Simulation summary

Fe$_{4}$ZrP$_{2}$ (P4$_{2}$/mnm, #136) / r2SCAN+rVV10 / magnetic moment: 1.3 μB per atom
Mn$_{2}$LiF$_{6}$ (P1, #1) / r2SCAN+U / magnetic moment: 0.0 μB per atom
ReLaCaH$_{6}$ (F-43m, #216) / r2SCANh / magnetic moment: 0.0 μB per atom
AlHgCl$_{4}$ (P-1, #2) / r2SCAN+rVV10 / magnetic moment: 0.0 μB per atom
TcReTa$_{2}$ (P4/mmm, #123) / r2SCAN / magnetic moment: 0.0 μB per atom
Hf6Zr2C (Fm-3m) / r2SCAN / magnetic moment: 0.0 μB per atom
LaOI (P4/nmm, #129) / r2SCAN+rVV10 / magnetic moment: 0.0 μB per atom
MgYSi (I4/mmm, #139) / r2SCAN / magnetic moment: 0.0 μB per atom
TaHgCsTe$_{4}$ (I-4, #82) / r2SCAN / magnetic moment: 0.0 μB per atom
NaSnSO$_{4}$F (P-1, #2) / r2SCAN+rVV10 / magnetic moment: 0.0 μB per atom
KI3Cl2 (P2/c) / r2SCAN+rVV10 / magnetic moment: 0.0 μB per atom
PtNa$_{2}$As$_{2}$ (Cmcm, #63) / r2SCAN / magnetic moment: 0.0 μB per atom